Compound & Symmetry & Theory & Result \\
\hline
Zr2B2C & R-3m & r²SCAN & cell volume V (hexagonal axes, 15 atoms) 171.3 Å³; volume per atom 11.42 Å³ \\
Ti12Ga3Sn & Pmmm & r²SCAN & cell volume V (Z = 1) 267.4 Å³ \\
Fe5Hg & Cmmm & HSE06 & cell volume V (12 atoms) 167.6 Å³; volume per atom 13.96 Å³ \\
La2AgCuO2Te2 & P-4m2 & r²SCAN & cell volume V (8 atoms) 172.0 Å³; volume per atom 21.50 Å³ \\